First-principles data

crystal	symmetry	method	result
Co3Al2Ge	Cmmm	DFT-PBEsol	volume of the unit cell (Z = 2) 136.7 Å³; volume per atom 11.39 Å³
Cu₄Pd₃Mn	R3̄m	DFT-r2SCAN	volume of the unit cell (hexagonal axes, Z = 3) 318.7 Å³; volume per atom 13.28 Å³
CaCu3Zn2	Cmmm	DFT-r2SCAN	volume of the unit cell 187.3 Å³; number of formula units Z 2
BaSr5S3I6	Cm	r²SCAN+D3(BJ)	volume of the unit cell 1137 Å³; number of atoms in the cell 30; volume per atom 37.91 Å³